With vdW-DF2, we obtain for NaLiGe2Cl6 (R3) a volume of the unit cell (hexagonal axes) of 810.3 Å³ and a number of formula units Z of 3. Calculations on tetragonal Mg$_{5}$Al$_{2}$Te$_{8}$ (#119) with r2SCAN+rVV10 yield a conventional cell volume of 982.5 Å³ and a number of formula units Z of 2. Calculations on orthorhombic Dy$_{3}$Ag$_{4}$Sn$_{4}$ (#71) with r²SCAN yield a volume of the conventional unit cell (22 atoms) of 506.9 Å³. With WC, we obtain for rhombohedral ordered KCl$_{0.5}$I$_{0.5}$ (#166) a conventional cell volume (hexagonal axes) of 439.0 Å³ and a number of atoms in the cell of 12. Calculations on monoclinic Sc$_{2}$FeZnC (#12) with PBEsol yield a unit cell volume (Z = 2) of 146.1 Å³ and a volume per atom of 14.61 Å³. With PBE, we obtain for rhombohedral Ga$_{2}$Se$_{3}$ (#167) a unit cell volume (hexagonal axes) of 668.8 Å³ and a number of atoms in the cell of 30. Calculations on monoclinic ZnAl$_{2}$SiO$_{6}$ (#14) with r²SCAN yield a unit cell volume (Z = 4) of 382.4 Å³. With PBE, we obtain for WC-type CrC (#187) a unit cell volume (Z = 1) of 16.59 Å³.